formula	symmetry	functional	result
monoclinic KMgMnCl5	No. 15	r²SCAN+U+rVV10	largest spin moment within a sphere 4.33 μB
SrRu3O9	P21/m	r²SCAN	largest spin moment within a sphere 1.02 μB; best other order less best altermagnet -24 meV per magnetic atom
hexagonal Hf2FeP2	No. 194	r²SCAN	largest spin moment within a sphere 1.27 μB
clerite (MnSb2S4)	-	r²SCAN	largest spin moment within a sphere 4.29 μB; best other order less best altermagnet -10 meV per magnetic atom
hexagonal Hf3Ta3FeGa2	No. 189	r²SCAN	largest spin moment within a sphere 0.45 μB
Rb2CaNiF6	Fm-3m	r²SCAN+U	largest spin moment within a sphere 1.76 μB
monoclinic CrPt8Cu2	No. 12	r²SCAN	largest spin moment within a sphere 3.03 μB
monoclinic YCoF7	No. 14	r²SCAN+U	largest spin moment within a sphere 0.87 μB; best other order less best altermagnet -0.6 meV per magnetic atom